Simulation summary

C$_{4}$H$_{10}$N$_{8}$O$_{6}$Sr (space group P$\bar{1}$, No. 2) | r2SCAN+rVV10 | m$_{e}$* at 2° from a: 5.8 mₑ | electron effective mass at 18° from the normal to the ac plane: 36 mₑ
Cr$_{x}$Mn$_{1-x}$Si (x = 0.25) (space group P2$_{1}$3, No. 198), statistically disordered mixed crystal | r2SCAN meta-GGA | E$_{f}$: -0.29 eV per atom
tungsten diselenide (0001) (P6$_{3}$/mmc) on a Cu$_{2}$ZnSiTe$_{4}$(110) (I$\bar{4}$2m) substrate | r2SCAN+rVV10 with HSE06 band edges | hole barrier from the film into the substrate: -0.45 eV | electron barrier from the substrate into the film: 0.09 eV
barium silicide BaSi (space group Cmcm, No. 63) | r2SCAN + spin-orbit coupling (remark: The undoped crystal's own electrons and holes change the coefficient by 10 μV/K or more up to 10²⁰ per cm³ at 300 K, up to 10²⁰ at 600 K and up to 10²¹ at 900 K, and the second set's often at heavier doping and lower temperature too. Those values, of which some even have their sign reversed, hang on the overlap, and on giving electrons and holes the same relaxation time. r2SCAN can close a real gap. HSE06 gives these bands no gap) | undoped c-axis Seebeck coefficient at 300 K: 3 μV K⁻¹ | undoped c-axis Seebeck coefficient at 600 K: 11 μV K⁻¹ | undoped c-axis Seebeck coefficient at 900 K: 13 μV K⁻¹
Mn-Pt-Ag compound MnPt$_{6}$Ag (space group P4/mmm, No. 123) | r2SCAN meta-GGA | (ρλ)_max (worst transport axis): 11.6 ×10⁻¹⁶ Ω m²
barium scandium gallium telluride Ba$_{2}$ScGaTe$_{5}$ (space group Cmc2$_{1}$, No. 36) | r2SCAN+rVV10 | abs(C$_{Q}$) for Ga: 16.1 MHz | highest pure quadrupole resonance frequency of gallium: 8.54 MHz
BaGe4O9 (space group P321), holes | r2SCAN + spin-orbit coupling | thermopower S with 1e+18 carriers/cm³ at 300 K: 780 μV K⁻¹ | thermopower S with 1e+19 carriers/cm³ at 300 K: 582 μV K⁻¹ | thermopower S with 1e+20 carriers/cm³ at 300 K: 383 μV K⁻¹ | thermopower S with 1e+21 carriers/cm³ at 300 K: 183 μV K⁻¹
V$_{6}$O$_{11}$F (space group Pm, No. 6) | r2SCAN+U | hole effective mass at 3° from the c* axis: 0.65 mₑ | effective hole mass along a direction 3° from the a axis: 2.5 mₑ | b-axis hole mass m$_{h}$,b: 2.5 mₑ
cobalt chromium chloride CoCrCl$_{6}$ (space group C2, No. 5) | r2SCAN+U+rVV10 | E$_{f}$: -1.07 eV per atom
lithium silver fluoride LiAgF$_{6}$ (space group R$\bar{3}$, No. 148) | r2SCAN meta-GGA | E$_{hull}$: 0.0 meV atom⁻¹ | cohesive energy of the solid: 2.66 eV per atom | mass per unit volume: 3.99 g cm⁻³
CaAg4Au (space group R3m) | PET-OMAD-S (machine-learned potential) | bulk modulus K: 88 GPa
CsSnSb (space group R3m) | vdW-DF2 | E$_{f}$: -0.49 eV per atom